Q: What does r2SCAN+U give for Ni2FeNbO6 (space group R3, rhombohedral)?
A: The vibrational entropy (50 K) is 6 J/(mol K), the vibrational entropy (100 K) is 35 J/(mol K), the vibrational entropy (200 K) is 111 J/(mol K), the vibrational entropy (298 K) is 180 J/(mol K), the vibrational entropy (600 K) is 331 J/(mol K) and the vibrational entropy (1000 K) is 452 J/(mol K).

Q: What does r²SCAN give for CaAu3Al7 (space group R-3c, rhombohedral)?
A: The vibrational entropy (50 K) is 31 J/(mol K), the vibrational entropy (100 K) is 103 J/(mol K), the vibrational entropy (200 K) is 238 J/(mol K), the vibrational entropy (298 K) is 333 J/(mol K), the vibrational entropy (600 K) is 517 J/(mol K) and the vibrational entropy (1000 K) is 654 J/(mol K).

Q: What does r²SCAN give for MnCmSe3 (space group Cmcm, orthorhombic)?
A: The energy above hull is 39 meV/atom, the cohesive energy is 4.31 eV/atom, the states at Fermi level is 0.27 per eV per atom, the unenhanced Sommerfeld coefficient is 0.77 ×10⁻⁴ k_B/K per atom, the density is 7.91 g/cm³ and the net moment is 11 μB per formula unit.

Q: What does r²SCAN give for Sc5Ge3 (space group P63/mcm)?
A: The isochoric heat capacity (50 K) is 41.6 J/(mol K), the isochoric heat capacity (100 K) is 116.8 J/(mol K), the isochoric heat capacity (200 K) is 171.2 J/(mol K), the isochoric heat capacity (298 K) is 186.4 J/(mol K), the isochoric heat capacity (600 K) is 196.0 J/(mol K) and the isochoric heat capacity (1000 K) is 198.4 J/(mol K).